First-principles data

Pd7V in Fm-3m, cubic | hybrid DFT (HSE06) | magnetic moment 0.1 μB/atom
Ni9WSi2 in P4/mmm, tetragonal | DFT (r2SCAN) | reflectance (450 nm) 58 % | reflectance (550 nm) 61 % | reflectance (633 nm) 65 % | reflectance (650 nm) 65 %
Y2AsPO6 in R3m | HSE06+BSE | binding energy of the lowest direct exciton 0.896 eV | energy of the lowest bright exciton 4.002 eV | refractive index at 589 nm with excitons 1.903
IrCr2Cu3O6 in C2/m, monoclinic | r2SCAN+U | volume 11 Å³/atom
GaHf2N in P63/mmc, hexagonal | PBEsol + SOC | superconducting temperature at other mu star (0.10) 0.34 K | superconducting temperature at other mu star (0.16) 0.00 K
CuRhNiTa in I-4m2, tetragonal | DFT (r2SCAN) (remark: metallic, and in good metals electrons carry most of the heat) | electronic thermal conductivity by Wiedemann Franz at 300 K 62 W/(m K) | bulk over shear modulus 2.75 | longitudinal sound speed 5.27 km/s | transverse sound speed 2.61 km/s | mean sound speed 2.93 km/s | Debye temperature 368 K | minimum lattice thermal conductivity 1.0 W/(m K)
Cd4BeSe5 in I-4, holes | HSE06 + SOC | Seebeck coefficient at 600 K (doping 1e+18 per cm³) 612 μV/K | Seebeck coefficient at 600 K (doping 1e+19 per cm³) 415 μV/K | Seebeck coefficient at 600 K (doping 1e+20 per cm³) 226 μV/K | Seebeck coefficient at 600 K (doping 1e+21 per cm³) 87 μV/K
AlAg2SrSe4 in I222, orthorhombic, (001) face, d_slab = 3.9 Å | PET-OMAD-S (machine-learned potential) | surface energy 0.4 J/m2
Ti2Hf in P-62m, hexagonal | DFT (r2SCAN) | interband ε2 (3 eV) 15 | interband ε2 (5 eV) 7.6
TlZnSbF6 in P3 | DFT (r2SCAN) | electron effective mass 0.87 m_e
Sr4MnTiO8 in Cmmm | r2SCAN + SOC | magnetic anisotropy constant 0.011 MJ/m³ | magnetic anisotropy energy 0.012 meV per magnetic atom
Mg7Ba2F18 in P-1, triclinic | DFT (r2SCAN) | shear modulus 41.8 GPa | Young's modulus 107 GPa | Poisson ratio 0.27 | density 3.98 g/cm³ | hydrostatic bulk modulus 77.9 GPa | universal anisotropy index 0.18